Task: estimate the DFT-LDA result for Br4Cl3IPb4 (space group Cm) (remark: doubtful: it includes the strain energy of another functional's geometry).
Answer: PbBrI–PbBrCl mixing energy (P21/m endmembers as reference) 30.14 meV per atom